DFT results

RuAl(110)–polar orthorhombic hafnia-structured HfO2(210) interface by r²SCAN+rVV10 (remark: this method failed a lab check: a work of adhesion's change between two substrates) → reversible work per unit area to separate the interface into two free surfaces 1.51 J/m2, work of adhesion W_ad (at most 2γ_metal) 1.51 J/m2, angle of contact 116 °
Rh(001)–MoN(0001) interface by r²SCAN+rVV10 → reversible work per unit area to separate the interface into two free surfaces 3.94 J/m2, work of adhesion W_ad (at most 2γ_metal) 3.94 J/m2, angle of contact 74 °, separation between the metal and substrate slabs 1.30 angstrom
chalcopyrite CaGeN2(001)/monoclinic La2Si2O7(011) interface, coincidence cell 2 by r²SCAN+rVV10 → work per unit area to separate the interface into two free surfaces 1.52 J/m2, minimum distance across the interface d_min 2.32 angstrom, interfacial dipole shift 0.792 eV
MAX-phase Ti2GaN(0001)/3C-Ag(111) interface, coincidence cell 2 by r²SCAN+rVV10 → work per unit area to separate the interface into two free surfaces 3.28 J/m2, minimum distance across the interface d_min 2.62 angstrom, Φ(Ti2GaN) − Φ(Ag) 0.381 eV
tetragonal MgSiAs2(101)/cubic TiCoSb(110) interface by r²SCAN+rVV10 → work per unit area to separate the interface into two free surfaces 1.72 J/m2, minimum distance across the interface d_min 2.26 angstrom, interfacial dipole shift -0.25 eV
Cu(111)–Mo2B(101) interface by r²SCAN+rVV10 → reversible work per unit area to separate the interface into two free surfaces 3.74 J/m2, work of adhesion W_ad (at most 2γ_metal) 3.71 J/m2, angle of contact 0 °, separation between the metal and substrate slabs 1.71 angstrom
cubic ZnSe(110)/orthorhombic LaInO3(100) interface by r²SCAN+rVV10 → work per unit area to separate the interface into two free surfaces 1.14 J/m2, minimum distance across the interface d_min 1.95 angstrom, interfacial dipole shift 1.27 eV
hexagonal Co(10-11)/hexagonal MnAs(10-10) interface by r²SCAN+rVV10 → work per unit area to separate the interface into two free surfaces 3.03 J/m2, minimum distance across the interface d_min 2.33 angstrom, Φ(Co) − Φ(MnAs) 0.15 eV
rhombohedral NaErS2(0001)/tetragonal CuInS2(101) interface by r²SCAN+rVV10 → work per unit area to separate the interface into two free surfaces 0.269 J/m2, minimum distance across the interface d_min 2.78 angstrom, interfacial dipole shift -1.32 eV
Pm-3m K3AuO(110) on Imma MgB7(011) by r²SCAN+rVV10 → work per unit area to separate the interface into two free surfaces 1.20 J/m2, minimum distance across the interface d_min 1.92 angstrom, interfacial dipole shift -3.79 eV
Cr(110)–Ta-terminated tungsten carbide-structured TaN(10−12) interface by r²SCAN+rVV10 → reversible work per unit area to separate the interface into two free surfaces 3.67 J/m2, work of adhesion W_ad (at most 2γ_metal) 3.67 J/m2, angle of contact 80.2 °, separation between the metal and substrate slabs 2.15 angstrom
hexagonal MoC(10-11)/fcc Cu(111) interface, coincidence cell 2 by r²SCAN+rVV10 → work per unit area to separate the interface into two free surfaces 3.17 J/m2, minimum distance across the interface d_min 2.12 angstrom, Φ(MoC) − Φ(Cu) -0.964 eV
orthorhombic HfSi(110)/tetragonal Cu2HgGeS4(110) interface by r²SCAN+rVV10 (remark: this method failed a lab check: work of separation) → work per unit area to separate the interface into two free surfaces 1.80 J/m2
orthorhombic YGe3(001)/trigonal TiSe2(0001) interface by r²SCAN+rVV10 → work per unit area to separate the interface into two free surfaces 0.705 J/m2, minimum distance across the interface d_min 2.74 angstrom, Φ(YGe3) − Φ(TiSe2) -1.34 eV
monoclinic LaTaO4(001)/tetragonal ZnSnP2(110) interface, coincidence cell 2 by r²SCAN+rVV10 → work per unit area to separate the interface into two free surfaces 0.893 J/m2, minimum distance across the interface d_min 2.02 angstrom, interfacial dipole shift -1.70 eV
Ni(001)–BeO(10−10) interface by r²SCAN+rVV10 (remark: this method failed a lab check: a work of adhesion's change between two substrates) → reversible work per unit area to separate the interface into two free surfaces 1.11 J/m2, work of adhesion W_ad (at most 2γ_metal) 1.11 J/m2, angle of contact 128 °; vs experiment: Ni on BeO: work of adhesion = 0.965 J/m² (liquid metal, sessile drop)
P21/m HfSe3(001) on P-4m2 Ga2AsP(001) [zincblende (100)] by r²SCAN+rVV10 → work per unit area to separate the interface into two free surfaces 0.28 J/m2, minimum distance across the interface d_min 2.56 angstrom, interfacial dipole shift 0.12 eV
hexagonal MoC(10-10)/monoclinic MgGeO3(110) interface, coincidence cell 2 by r²SCAN+rVV10 (remark: this method failed a lab check: work of separation) → work per unit area to separate the interface into two free surfaces 0.782 J/m2
rhombohedral Sb(0001)/tetragonal CrO2(100) interface by r²SCAN+rVV10 → work per unit area to separate the interface into two free surfaces 0.945 J/m2, minimum distance across the interface d_min 1.98 angstrom, Φ(Sb) − Φ(CrO2) -2.25 eV
cubic Y2O3(110)/tetragonal CdZnTe2(100) [zincblende (110)] interface, coincidence cell 2 by r²SCAN+rVV10 → work per unit area to separate the interface into two free surfaces 0.522 J/m2, minimum distance across the interface d_min 2.20 angstrom, interfacial dipole shift -1.37 eV
Fm-3m TiC(100) on P63/mmc Mo2GaC(0001) by r²SCAN+rVV10 → work per unit area to separate the interface into two free surfaces 4.35 J/m2, minimum distance across the interface d_min 2.15 angstrom, Φ(TiC) − Φ(Mo2GaC) -0.14 eV
cubic GaSb(110)/post-perovskite CaPtO3(110) interface by r²SCAN+rVV10 → work per unit area to separate the interface into two free surfaces 1.97 J/m2, minimum distance across the interface d_min 1.85 angstrom, interfacial dipole shift -0.787 eV
monoclinic ZrO2(110)/rhombohedral Ba3W2O9(11-20) interface by r²SCAN+rVV10 → work per unit area to separate the interface into two free surfaces 0.85 J/m2, minimum distance across the interface d_min 2.14 angstrom, interfacial dipole shift 1.68 eV
tetragonal Cu2ZnSiTe4(103)/monoclinic Al2O3(100) interface by r²SCAN+rVV10 → work per unit area to separate the interface into two free surfaces 0.272 J/m2, minimum distance across the interface d_min 2.10 angstrom, interfacial dipole shift 0.264 eV